Computed values

| Compound | Space group | Theory | Result |
|---|---|---|---|
| Al-Ru compound Al₃Ru₂ | P-3m1 | AM05 | cell volume V 77.02 Å³; number of atoms in the cell 5; volume per atom 15.40 Å³ |
| Ti-V-Zn compound TiVZn₄ | P4/mmm | MACE-MPA-0 (machine-learned potential) | unit-cell volume 86.22 Å³; number of formula units Z 1 |
| Au₂ZnGeS₄ | Pmn2₁ | DFT (PBEsol) | volume of the unit cell 331.9 Å³; number of atoms in the cell 16; volume per atom 20.74 Å³ |
| Na2BiSbO6 | R3 | SCAN | unit cell volume (hexagonal axes, 30 atoms) 404.7 Å³ |
| W-Co-Al compound WCo₂Al | Fm-3m | EAM (force field) | volume of the unit cell (Z = 4) 219.0 Å³ |
| hcp Cu | - | GFN1-xTB (tight binding) | cell volume 28.00 Å³; number of atoms in the cell 2; volume per atom 14.00 Å³ |
| ZnAl3 | C2/m | DFT (r2SCAN) | volume of the unit cell 124.8 Å³; number of formula units Z 2 |
| CaRuSn | P4/nmm | DFT (r2SCAN) | unit-cell volume (Z = 2) 142.3 Å³ |
| rock-salt CaSe | - | DFT (LDA) | unit cell volume 196.8 Å³; number of formula units Z 4 |
| ZrTi₃Ta₄Si₄ (zirconium titanium tantalum silicide) | I4mm | r2SCAN+SOC | conventional cell volume 406.7 Å³; number of formula units Z 2 |
| Sc-Pd-Ga-Al compound Sc₂Pd₄GaAl | P4/mmm | DFT (r2SCAN) | unit cell volume (8 atoms) 127.4 Å³ |
| Sc₂AlSi₂ (scandium aluminum silicide) | P4/mbm | DFT (PBE) | volume of the unit cell 174.5 Å³; number of formula units Z 2 |
| HfMoZr₂Si₄ (hafnium molybdenum zirconium silicide) | Pmmm | hybrid DFT (HSE06) | cell volume (Z = 1) 134.7 Å³; volume per atom 16.83 Å³ |
| Nb₂BP | P6₃/mmc | DFT (PBE) | conventional cell volume 113.6 Å³; number of formula units Z 2; volume per atom 14.20 Å³ |
| Zr₄SiC₂P | P-6m2 | MS-PBEl | unit-cell volume 128.3 Å³; number of atoms in the cell 8; volume per atom 16.04 Å³ |
| Ni-Cu compound Ni₃Cu | R-3m | DFT (r2SCAN) | conventional cell volume (hexagonal axes, 24 atoms) 256.8 Å³ |